LaAsO4 (I41/a), Mg on La's site, in the growth that favours it most by r2SCAN with HSE06 band edges -> ΔH_f (E_F = E_VBM + E_g/2) 1.11 eV
Th₂S₅ (Pbcn), substitutional bromine on the sulfur site, growth environment most conducive to this defect, lattice site 4c (0, 0.75, 0.25) by r2SCAN with HSE06 band edges -> ΔH_f (E_F = E_VBM + E_g/2) 1.25 eV
MgTe2O5 (Pbcn), Mg vacancy, in the growth that favours it most by r2SCAN with HSE06 band edges -> ΔH_f (E_F = E_VBM + E_g/2) 0.58 eV
ordered Mg₀.₅Zn₀.₅Se (I4̄2d), vacancy on the magnesium sublattice, growth conditions most conducive to defect formation by r2SCAN+rVV10 with HSE06 band edges (remark: further charges may be stable) -> ΔH_f (E_F = E_VBM + E_g/2) 1.46 eV